1. VCr6Mn2 [C2/m]: r²SCAN net magnetization 0.00 μ_B/atom
2. Au3 Ni1 [P4/mmm, no. 123]: HSE06 (remark: without LO-TO splitting) highest-frequency Γ mode without LO–TO splitting 209 cm-1
3. SrMg2Ag4 [I4/mmm]: PBEsol ΔE$_{f}$ -0.24 eV per atom
4. In5 O12 Y3 [Ia$\bar{3}$d, no. 230], at T = 300 K: r²SCAN cubic-to-harmonic force ratio in percent at classical thermal displacements 17, four-phonon percentage of the total scattering rate of heat-carrying phonons 5, percentage of κ$_{lat}$ carried by phonon coherences 39